First-principles data

Pd2PtGe (palladium platinum germanide) (#123) / r2SCAN / abs. cross section per particle volume (small sphere in water, 400–700 nm) 8.5 μm²/μm³ / abs. cross section per particle volume (small sphere in water, 700–1350 nm) 2.1 μm²/μm³
Nb4CuGaC2 (niobium copper gallium carbide) (#187) / r2SCAN / abs. cross section per particle volume (small sphere in water, 400–700 nm) 12 μm²/μm³ / abs. cross section per particle volume (small sphere in water, 700–1350 nm) 4.7 μm²/μm³
Mg6InGa2 intermetallic (#71) / r2SCAN / abs. cross section per particle volume (small sphere in water, 400–700 nm) 8.5 μm²/μm³ / abs. cross section per particle volume (small sphere in water, 700–1350 nm) 2.6 μm²/μm³
Au8ZnAl2 (C2/m) / r2SCAN / abs. cross section per particle volume (small sphere in water, 400–700 nm) 14 μm²/μm³ / abs. cross section per particle volume (small sphere in water, 700–1350 nm) 2.9 μm²/μm³
La2Au3GaGe4 (lanthanum gold gallium germanide) (#115) / r2SCAN / abs. cross section per particle volume (small sphere in water, 400–700 nm) 14 μm²/μm³ / abs. cross section per particle volume (small sphere in water, 700–1350 nm) 4.7 μm²/μm³
K2Pd3Tl intermetallic (#166) / r2SCAN / abs. cross section per particle volume (small sphere in water, 400–700 nm) 22 μm²/μm³ / abs. cross section per particle volume (small sphere in water, 700–1350 nm) 7.4 μm²/μm³
SrRhBi2 intermetallic (#71) / r2SCAN+rVV10 / abs. cross section per particle volume (small sphere in water, 400–700 nm) 19 μm²/μm³ / abs. cross section per particle volume (small sphere in water, 700–1350 nm) 7.4 μm²/μm³
Ca3Mg2In4 (C2/m) / r2SCAN / abs. cross section per particle volume (small sphere in water, 400–700 nm) 17 μm²/μm³ / abs. cross section per particle volume (small sphere in water, 700–1350 nm) 3.1 μm²/μm³
LaY2InC (P4/mmm) / r2SCAN / abs. cross section per particle volume (small sphere in water, 400–700 nm) 16 μm²/μm³ / abs. cross section per particle volume (small sphere in water, 700–1350 nm) 4.3 μm²/μm³
Y2NiSn4 intermetallic (#38) / r2SCAN / abs. cross section per particle volume (small sphere in water, 400–700 nm) 14 μm²/μm³ / abs. cross section per particle volume (small sphere in water, 700–1350 nm) 5.5 μm²/μm³
ScPd2Si2 (scandium palladium silicide) (#129) / r2SCAN / abs. cross section per particle volume (small sphere in water, 400–700 nm) 17 μm²/μm³ / abs. cross section per particle volume (small sphere in water, 700–1350 nm) 7.8 μm²/μm³
Sc2ZrAg intermetallic (#123) / r2SCAN / abs. cross section per particle volume (small sphere in water, 400–700 nm) 20 μm²/μm³ / abs. cross section per particle volume (small sphere in water, 700–1350 nm) 5.3 μm²/μm³